At the SCAN level, InAl₂Sb₃ (I4̄m2, tetragonal) shows a hole effective mass (harmonic mean over directions) of 0.136 mₑ. At the DFT-PBEsol level, YGaN₂ (P3m1, trigonal) (remark: doubtful) shows a hole effective mass (harmonic mean over directions) of 1.696 mₑ. At the DFT-PBEsol level, ordered Cs₀.₈K₀.₂F (C2/m, monoclinic) (remark: doubtful) shows a hole effective mass (harmonic mean over directions) of 3.323 mₑ. At the DFT-r2SCAN level, B1 NaCl shows a hole effective mass (harmonic mean over directions) of 1.313 mₑ. According to DFT-PBE, CaCd₂As₂ (P3̄m1, trigonal) (in the CaZn₂As₂ lattice) has a hole effective mass (harmonic mean over directions) of 0.130 mₑ. According to WC, K2PtCl6-type Rb₂TiCl₆ (remark: doubtful) has a hole effective mass (harmonic mean over directions) of 1.779 mₑ. According to DFT (LDA), TiSi₃C₄ (P3m1, trigonal) has a hole effective mass (harmonic mean over directions) of 0.745 mₑ. At the DFT-PBEsol level, YInAlGaO₆ (R3, rhombohedral) shows a hole effective mass (harmonic mean over directions) of 2.150 mₑ. According to DFT-PBEsol, MgSiO₃ ilmenite (at p = 6 GPa) (remark: doubtful) has a hole effective mass (harmonic mean over directions) of 2.118 mₑ. At the optB88-vdW level, PbCl₂ (Fm3̄m, cubic) shows a hole effective mass (harmonic mean over directions) of 1.477 mₑ. According to DFT-PBEsol, ordered Ga₀.₂₅Sc₀.₂₅Al₀.₅N (R3̄m, rhombohedral) has a hole effective mass (harmonic mean over directions) of 0.703 mₑ, a VRH shear modulus G of 168.8 GPa, a Hill-averaged Young's modulus of 409.6 GPa, a c11 of 499.6 GPa and a c12 of 126.0 GPa. At the PBE+D3 level, zincblende InP (F4̄3m, cubic) (-1.5% [001] uniaxial strain) shows a hole effective mass (harmonic mean over directions) of 0.117 mₑ, an E_strained − E_unstrained of 0.940 meV/atom and a uniaxial stress (tension positive) of -0.757 GPa. Experimentally, unstrained InP (F-43m) has a hole mass of 0.64 m_e (weighted average). According to GLLB-SC, zinc-blende ZnSe (F-43m) (at 1.5 GPa) has a hole effective mass (harmonic mean over directions) of 0.277 mₑ. Measurements on ZnSe (zincblende, F-43m) at ambient pressure find a hole mass of 0.6 m_e. At the DFT-PBEsol level, alpha-B (R-3m) shows a hole effective mass (harmonic mean over directions) of 0.278 mₑ. In experiments on B (β-rhombohedral, R-3m), the hole mass is 1.8 m_e. According to GLLB-SC, ordered Sn₀.₂Si₀.₈ (Cm, monoclinic) ((010)-plane biaxial strain: +1%) has a hole effective mass (harmonic mean over directions) of 0.203 mₑ. According to DFT (LDA), ZrPtS4 (P2/m) has a hole effective mass (harmonic mean over directions) of 0.534 mₑ.